Y2ScTe4 [#12]
functional: r²SCAN+rVV10
mean Bader atomic volume of yttrium: 16.5 Å3
mean Bader atomic volume of scandium: 12.7 Å3
mean Bader atomic volume of tellurium: 43.9 Å3

YPd3Al2 [#194]
functional: r2SCAN
interband contribution to ε2 at 3 eV: 6.2
interband contribution to ε2 at 5 eV: 7.1

Fe2Cl3F [#12]
functional: HSE06
calculated energy gap: 3.66 eV

NaMn2H2Si3BO11 [#2]
functional: r²SCAN+U
B quadrupolar coupling constant CQ (absolute value): 0.131 MHz
highest B NQR frequency: 0.067 MHz

RbMgP [#129]
functional: HSE06
calculated direct gap Eg^dir: 2.35 eV
calculated Eg^SOC: 2.26 eV
mass density: 2.91 g cm⁻³
energy relative to competing phases: -103 meV atom⁻¹

glassy germanium-arsenic-selenium (42 at.% Ge, 27 at.% As and 31 at.% Se)
functional: r²SCAN+rVV10
remark: a learned potential made the glass
ρ: 4.84 g cm⁻³

Pt3In2 [#194], calculated at 300 K
functional: r2SCAN
phonon frequency at which cumulative κ_lat reaches 50% of the total: 37 cm⁻¹
phonon frequency at which cumulative κ_lat reaches 90% of the total: 103 cm⁻¹

ordered In0.125Ga0.875N(001) surface [#8], terminated by Ga2N over N, from the bulk band edges
functional: r2SCAN
surface ionization potential: 6.03 eV

KCuPd2F8 [#2]
functional: r2SCAN
m*_DOS (electrons): 9.1 m0
effective density of states in the conduction band at 300 K: 6.9e+20 per cm³
E(next same-spin CB) − E(lowest CB): 0.52 eV
effective mass of holes: 3.7 m0
hole DOS effective mass: 8.3 m0
valence-band effective DOS at 300 K: 6e+20 per cm³

Li2MgSiS4 [Pmn21]
functional: strained cells' stresses (r²SCAN+rVV10)
longitudinal elastic stiffness given to AMSET: 72 GPa

KBaAu2H6 [#15]
functional: r2SCAN
interband contribution to ε2 at 3 eV: 5.7
interband contribution to ε2 at 5 eV: 3.7

W3Te5S [#8]
functional: HSE06
calculated energy gap: 1.28 eV